r²SCAN+D3 predicts that AsBaNaTe3 (space group P-3, No. 147) has a magnetic moment of 0.00 μB/formula unit.
r2SCAN gives AlCo2Fe2Ni (space group P-3m1, No. 164) a magnetic moment of 9.92 μB/formula unit.
r2SCAN gives Ta3C (space group P6322) a magnetic moment of 0.00 μB/formula unit.
r²SCAN+U gives Al3Mo4O20U (space group P-1, No. 2) (remark: the magnetic order is undecided) a magnetic moment of 0.00 μB/formula unit.
PBEsol gives Ni2Si2V (space group I4/mmm, No. 139) (remark: another spin order may be lower) a magnetic moment of 0.94 μB/formula unit.
r2SCAN predicts that Ga6LaMn (space group P4/mmm, No. 123) has a magnetic moment of 3.06 μB/formula unit.
r2SCAN predicts that Cu3Si2Zr (space group P4/nmm, No. 129) has a magnetic moment of 0.00 μB/formula unit.
PBE gives Pb2LuTaO6 (space group R3) a magnetic moment of 0.00 μB/formula unit.
r2SCAN predicts that GeHoLi (space group P-62m, No. 189) (remark: 4f moments left out) has a magnetic moment of 0.00 μB/formula unit.
MS2 predicts that Br4CsF2TlV (space group I-4m2, No. 119) (remark: another spin order may be lower) has a magnetic moment of 1.00 μB/formula unit.
r2SCAN predicts that O3RaTi (space group R3m, No. 160) has a magnetic moment of 0.00 μB/formula unit.
r²SCAN+rVV10 gives La2PbSe4 (space group I-42d, No. 122) a magnetic moment of 0.00 μB/formula unit.